Compound	Space group	Case	Theory	Remark	Result
Cs2Ce2PaSe6	C2/m	-	r2SCAN+rVV10	-	Vzz(Cs) -9.82 ×10²¹ V/m²; (Vxx − Vyy)/Vzz at the Cs site 0.11; unsigned quadrupole coupling constant (QCC) of Cs 0.814 MHz; frequency of the uppermost Cs NQR line 0.174 MHz
Cu2MoSe4	P-42m	Se-site vacancy (V_Se), in the growth that favours it most	r2SCAN+rVV10 with HSE06 band edges	-	midgap formation energy 2.77 eV
Ruddlesden–Popper Li2SrNb2O7	Cmcm	-	r2SCAN + spin-orbit coupling	-	electronic band gap at the r2SCAN+SOC level 2.24 eV
Al2Se3	Cc	Se antisite on the Al site (Se_Al), site 4a at 0.03 0.25 0.5	HSE06	-	transition level ε(3+/1+) measured from the VBM 0.29 eV; transition level ε(3+/1+) measured down from the CBM 2.68 eV; transition level ε(1+/0) measured from the VBM 0.60 eV; transition level ε(1+/0) measured down from the CBM 2.37 eV; transition level ε(0/1−) measured from the VBM 0.78 eV; transition level ε(0/1−) measured down from the CBM 2.19 eV
K3BaCe2O6	C2/m	-	r2SCAN+U	-	N(EF) 0.76 per eV per atom
HfZr4Zn5	P4/mmm	+1.6% uniaxial strain along [100], other dimensions held	OFR2	-	DOS within ~0.2 eV of EF 0.290 states/eV per atom
LaMnGe	P4/nmm	-	r2SCAN+SOC	-	magnetic moment 1.06 μB per atom
hexagonal MnAs(10-11)/trigonal HfS2(0001) interface	-	-	r2SCAN+rVV10 with HSE06 band edges	this method failed a lab check: a barrier's change between two metals on one substrate	n-SBH 0.23 eV; p-SBH 1.61 eV
TaNi4Ga	C2/m	-	r2SCAN	-	plasma energy 3.32 eV; vF,rms 3.53 ×10⁵ m/s; resistivity–mean free path product (ρλ) 17.0 ×10⁻¹⁶ Ω m²; lowest Drude plasma frequency 2.90 eV; maximum Drude plasma frequency 3.87 eV; ρ × λ (best axis) 12.1 ×10⁻¹⁶ Ω m²
rock-salt PbTe	Fm-3m	holes	HSE06 + spin-orbit coupling	-	absolute Seebeck coefficient S(T = 900 K) at doping level N = 1e+18 cm⁻³ 3 uV/K; absolute Seebeck coefficient S(T = 900 K) at doping level N = 1e+19 cm⁻³ 155 uV/K; absolute Seebeck coefficient S(T = 900 K) at doping level N = 1e+20 cm⁻³ 280 uV/K; absolute Seebeck coefficient S(T = 900 K) at doping level N = 1e+21 cm⁻³ 138 uV/K
K4N2Br3	C2/c	-	r2SCAN+rVV10	-	μ0M 0.042 T
La2Zn3Al5	Ibam	-	r2SCAN	-	mean Bader atomic volume of lanthanum 23.3 Å3; mean Bader atomic volume of zinc 23.6 Å3; mean Bader atomic volume of aluminum 16.7 Å3